| Crystal | Symmetry | Method | Result |
|---|---|---|---|
| SrBi2S4 | R-3m | r²SCAN+rVV10 | cell volume V (hexagonal axes, 21 atoms) 556.8 Å³; volume per atom 26.52 Å³ |
| As2 Ge1 S2 Zn3 | P4̄m2, No. 115 | r2SCAN meta-GGA | cell volume V (Z = 1) 168.6 Å³; volume per atom 21.07 Å³ |
| theta-aluminium oxide | - | SevenNet-0 (machine-learned potential) | unit cell volume (Z = 4) 192.9 Å³ |
| Mg4 N4 Ti1 | P1̄, No. 2 | r²SCANh | volume of the unit cell (18 atoms) 212.2 Å³ |
| Zn3STe2 | P3m1 | r2SCAN meta-GGA | conventional cell volume (6 atoms) 152.8 Å³; volume per atom 25.46 Å³ |
| Cd1 Mg3 S2 Te2 | R3m, No. 160 | SevenNet-0 (machine-learned potential) | cell volume V (hexagonal axes) 691.6 Å³; number of atoms in the cell 24 |
| Pd2 W1 | Immm, No. 71 | optB88-vdW | cell volume 90.61 Å³; number of formula units Z 2 |
| C9 F1 Si9 | P3m1, No. 156 | r²SCAN+rVV10 | cell volume (38 atoms) 397.9 Å³ |
| CuSbS₂ (copper antimony disulphide) | C2/c, No. 15 | DFT (PBEsol) | unit-cell volume (Z = 4) 322.7 Å³; volume per atom 20.17 Å³ |
| gamma′-tetranickel nitride | - | DFT (PBEsol) | unit cell volume 49.56 Å³; number of atoms in the cell 5 |
| Bi1 Ir1 O4 | C2/c, No. 15 | r2SCAN meta-GGA | volume of the conventional unit cell (24 atoms) 295.7 Å³ |
| B10 Ho3 W2 | P2/m, No. 10 | DFT (PBE) | conventional cell volume (15 atoms) 163.7 Å³ |
| C6 Ti1 V2 W3 | P3m1, No. 156 | r²SCAN+SOC | unit cell volume 118.4 Å³; number of formula units Z 1 |
| Cu2 S2 Sn1 Te1 | Imm2, No. 44 | DFT (PBEsol) | unit cell volume 264.7 Å³; number of formula units Z 2 |
| Cd2 Fe3 Zn1 | P4/mmm, No. 123 | DFT (PBEsol) | unit cell volume (Z = 1) 84.95 Å³ |
| F6 Mg1 Mn1 | R3̄, No. 148 | r²SCAN+U | cell volume V (hexagonal axes, Z = 3) 280.8 Å³ |
| CsKCdO2 | C2/m | r2SCAN meta-GGA | volume of the unit cell 437.5 Å³; number of atoms in the cell 20 |
| rock-salt SrO | Fm-3m | DFT-LDA | cell volume V 129.9 Å³; number of formula units Z 4 |
| O5 Ra2 W1 | Pnma, No. 62 | r2SCAN meta-GGA | unit cell volume (32 atoms) 521.9 Å³ |
| Al5 Ga1 In2 S4 Se2 Te2 | Cm, No. 8 | rVV10 | unit cell volume 848.6 Å³; number of formula units Z 2 |
| PbZrO3 | Amm2 | SevenNet-l3i5 (machine-learned potential) | conventional cell volume (Z = 2) 152.4 Å³; volume per atom 15.24 Å³ |
| Au2 O16 S4 Sr1 | C2/c, No. 15 | r²SCAN+rVV10 | conventional cell volume 1409 Å³; number of formula units Z 4 |
| Cs2KCrF6 | Fm-3m | LDA+U | cell volume V 669.6 Å³; number of atoms in the cell 40; volume per atom 16.74 Å³ |
| Mo2B | Cmcm | r2SCAN meta-GGA | volume of the conventional unit cell (12 atoms) 145.7 Å³ |
| Be1 Cd2 Mg1 Te4 | Cm, No. 8 | r2SCAN meta-GGA | volume of the conventional unit cell (16 atoms) 503.3 Å³ |
| Bi1 Hf1 O6 Sr2 | P1̄, No. 2 | r2SCAN meta-GGA | conventional cell volume (Z = 1) 146.5 Å³; volume per atom 14.65 Å³ |
| Ca1 Mg1 Se2 | P4/mmm, No. 123 | DFT (PBEsol) | cell volume (4 atoms) 91.90 Å³; volume per atom 22.98 Å³ |
| Lu1 Ni2 Si2 | I4/mmm, No. 139 | HSE06 hybrid DFT | cell volume V 143.5 Å³; number of formula units Z 2; volume per atom 14.35 Å³ |
| O8 Sc1 Ta2 Y1 | C2, No. 5 | DFT-LDA | cell volume V 268.6 Å³; number of atoms in the cell 24 |
| FeF3·2H2O | C2/m | HSE06+D3 | volume of the unit cell 196.6 Å³; number of formula units Z 2 |
| Ir3Ni | Fmmm | PET-OMat-S (machine-learned potential) | volume of the conventional unit cell (Z = 4) 218.9 Å³ |
| Be1 I12 Zr6 | R3̄, No. 148 | r²SCAN+rVV10 | unit cell volume (hexagonal axes) 1868 Å³; number of atoms in the cell 57 |